Calculated properties

Task: estimate the r2SCAN result for LaCrO3 [Pnma].
Answer: modulus of rigidity (G) 98 GPa and Young's modulus 250 GPa